r²SCAN run on AsB₆ (space group R3̄m) (remark: without LO-TO splitting) finished: highest zone-center phonon frequency = 1022 cm⁻¹